Simulation summary

compound  space group  method  result
Rb3Cu2I5  Immm, no. 71  MACE-MPA-0 (machine-learned potential)  cell volume V (Z = 2) 774.1 Å³
K3Ta2AsSe11  Cc, no. 9  DFT (PBE)  cell volume V 2047 Å³; number of atoms in the cell 68
SrAgSn3  I4mm, no. 107  DFT (r2SCAN)  cell volume V 281.2 Å³; number of atoms in the cell 10; volume per atom 28.12 Å³
VFePt2  Pmmn, no. 59  DFT (r2SCAN)  cell volume V (Z = 2) 112.5 Å³; volume per atom 14.06 Å³
Sr2CuO2Cl  R-3m, no. 166  DFT (r2SCAN)  cell volume V (hexagonal axes, Z = 3) 382.7 Å³
Hg2CoSe3  P-4m2, no. 115  DFT (r2SCAN)  cell volume V 318.0 Å³; number of formula units Z 2
Ti2CN  R-3m, no. 166  DFT (PBE)  cell volume V (hexagonal axes) 118.4 Å³; number of formula units Z 3; volume per atom 9.864 Å³
CaCdSn  P6_3mc, no. 186  WC  cell volume V (6 atoms) 152.5 Å³
LiInSi  F-43m, no. 216  MACE-MPA-0+D3(BJ) (machine-learned potential)  cell volume V 233.9 Å³; number of formula units Z 4
Pt4CuSb3  C2/m  r²SCAN+rVV10  cell volume V (Z = 20) 3003 Å³
GaAl2N3  Amm2  DFT (r2SCAN)  cell volume V 244.4 Å³; number of atoms in the cell 24; volume per atom 10.18 Å³
Ho4Ga2AlSi2  Amm2, no. 38  DFT (r2SCAN)  cell volume V (144 atoms) 3067 Å³
PbTiO3  R3m, no. 160  DFT (r2SCAN)  cell volume V (hexagonal axes) 188.1 Å³; number of atoms in the cell 15
W2RuCu  Cmmm, no. 65  DFT (r2SCAN)  cell volume V (8 atoms) 113.9 Å³; volume per atom 14.24 Å³
La2In3N5  P6_3/mmc, no. 194  DFT (r2SCAN)  cell volume V (20 atoms) 353.2 Å³
LaRh2InBi  I4mm, no. 107  MACE-MPA-0 (machine-learned potential)  cell volume V (Z = 2) 234.9 Å³; volume per atom 23.49 Å³
B2Al4P5As  P3m1, no. 156  r²SCANh  cell volume V 214.1 Å³; number of formula units Z 1
BeGa2SiN4  I-42m, no. 121  MS1  cell volume V 156.9 Å³; number of formula units Z 2; volume per atom 9.805 Å³
SrZr3N4  Pm-3m, no. 221  r²SCAN+rVV10  cell volume V 104.6 Å³; number of atoms in the cell 8; volume per atom 13.08 Å³
rock salt MgTe  -  WC  cell volume V 210.6 Å³; number of atoms in the cell 8
SrAgIn  C2/m, no. 12  r²SCAN+SOC  cell volume V (12 atoms) 331.6 Å³
delafossite AgGaO2  R-3m, no. 166  hybrid DFT (HSE06)  cell volume V (hexagonal axes, Z = 3) 144.4 Å³
Mn5Te6  R-3  DFT (PBEsol)  cell volume V (hexagonal axes, 33 atoms) 704.0 Å³
PdNiSn  P2_1/m, no. 11  DFT (PBEsol)  cell volume V (6 atoms) 91.62 Å³